Calculated properties

PBEsol+DMFT run on CrCo₅ (Cmmm) finished: γ = 36.354 mJ/(mol K²)
PBEsol+DMFT run on Ni2Ag2SnSb (P4mm), on the lattice of Ag2Au2SnSb finished: γ = 14.682 mJ/(mol K²)
PBEsol+DMFT run on Co3PtNi2 (I41/amd), +2.4% biaxial strain in the (001) plane, other dimensions held finished: γ = 178.92 mJ/(mol K²)
PBEsol+DMFT run on NbTe₂ (P-6m2) finished: γ = 9.201 mJ/(mol K²) [experimental value: NbTe2 (C2/m): Sommerfeld coefficient = 3 mJ/(mol K²)]
PBEsol+DMFT run on SmCoSb₂ (P4/nmm), (100) slab, 4.3 Å thin film finished: γ = 8.236 mJ/(mol K²)
PBEsol+DMFT run on Mn₃FeB₃C (Pm), biaxial ε∥ = +1.6%, (001) plane finished: γ = 67.504 mJ/(mol K²)
PBEsol+DMFT run on ZrIrPdAl (F-43m) finished: γ = 4.636 mJ/(mol K²)
PBEsol+DMFT run on Ta₃NbAl₁₂ (Im-3m) finished: γ = 23.94 mJ/(mol K²)
PBEsol+DMFT run on Co5Al4 (I4/mmm), -1.5% biaxial strain in the (001) plane finished: γ = 39.609 mJ/(mol K²)
PBEsol+DMFT run on Ti₂PdCu₂Zn₂ (R-3m), (10-11) slab, 7.2 Å thin film finished: γ = 14.343 mJ/(mol K²)
PBEsol+DMFT run on VWIrNi (Pmmm) finished: γ = 6.280 mJ/(mol K²)
PBEsol+DMFT run on Nb₇Mn₆ (R-3m) finished: γ = 96.66 mJ/(mol K²)
PBEsol+DMFT run on CoSnH₆ (R-3) finished: γ = 2.944 mJ/(mol K²)
PBEsol+DMFT run on BaSrRhPb (R3m), using the BaSrRhGe cell parameters finished: γ = 8.872 mJ/(mol K²)
PBEsol+DMFT run on ZrNiGe (P6₃mc) finished: γ = 2.286 mJ/(mol K²)
PBEsol+DMFT run on ZrNb₃Si₂ (Fmm2), biaxial ε∥ = -1%, (010) plane finished: γ = 10.386 mJ/(mol K²)
PBEsol+DMFT run on Ti4MoNi (P4/mmm) finished: γ = 24.522 mJ/(mol K²)
PBEsol+DMFT run on Ta₅VPd₂ (P-4m2) finished: γ = 25.400 mJ/(mol K²)
PBEsol+DMFT run on Hf₄TiC₅ (I4/m), (100) slab, 3.6 Å thin film finished: γ = 12.63 mJ/(mol K²)
PBEsol+DMFT run on Zr₃PdNi₃As₄ (Pm) finished: γ = 4.90 mJ/(mol K²)
PBEsol+DMFT run on BaRu₂C₂ (I4/mmm) finished: γ = 5.150 mJ/(mol K²)
PBEsol+DMFT run on HfTi2O (Cmmm), (100) surface, 9.2 Å film finished: γ = 10.300 mJ/(mol K²)
PBEsol+DMFT run on Sr2Ni2SbAsN (P1) finished: γ = 11.193 mJ/(mol K²)
PBEsol+DMFT run on Co₃Ru₂ (P4/mmm) finished: γ = 43.100 mJ/(mol K²)
PBEsol+DMFT run on CaNbB₄ (P6/mmm) finished: γ = 5.112 mJ/(mol K²)
PBEsol+DMFT run on MnN (I4/m) finished: γ = 4.870 mJ/(mol K²)
PBEsol+DMFT run on Ni₃PdIn₈ (Pm-3m) finished: γ = 14.66 mJ/(mol K²)
PBEsol+DMFT run on Pd₅Ge (R32) finished: γ = 7.386 mJ/(mol K²)
PBEsol+DMFT run on TiS (P6₃/mmc) finished: γ = 4.834 mJ/(mol K²)
PBEsol+DMFT run on Al₄Fe₂IrRh (P4/mmm), using the Ti₄Fe₂IrRh cell parameters finished: γ = 25.944 mJ/(mol K²)
PBEsol+DMFT run on VMnGaC (P-6m2) finished: γ = 23.164 mJ/(mol K²)
PBEsol+DMFT run on CrV₂WN₄ (P-6m2), +1.5% uniaxial strain parallel to [0001] finished: γ = 17.512 mJ/(mol K²)